Calculated properties

DFT (r2SCAN) gives calcium ferrite-type strontium indium oxide a ⟨V_Bader⟩(Sr) of 15.5 Å³, a ⟨V_Bader⟩(In) of 11.8 Å³ and a ⟨V_Bader⟩(O) of 13.5 Å³.

r²SCAN+rVV10 gives Cu₄GaTe₅ in #160 a ⟨V_Bader⟩(Cu) of 16.3 Å³, a ⟨V_Bader⟩(Ga) of 18.7 Å³ and a ⟨V_Bader⟩(Te) of 34.1 Å³.